orthorhombic AgAu<sub>14</sub>Ga [Amm2, no. 38] | r2SCAN meta-GGA | occupation n_4p per Ga atom: 2.5 | DOS-weighted average of E − E<sub>F</sub> over occupied Ga 4p states: -4.27 eV
monoclinic Zr<sub>4</sub>V<sub>2</sub>In<sub>3</sub>C<sub>3</sub> [C2/c, no. 15] | r2SCAN meta-GGA | closest V–C contact distance: 2.07 Å | closest Zr–C contact distance: 2.27 Å | nearest-neighbour In–In distance: 2.98 Å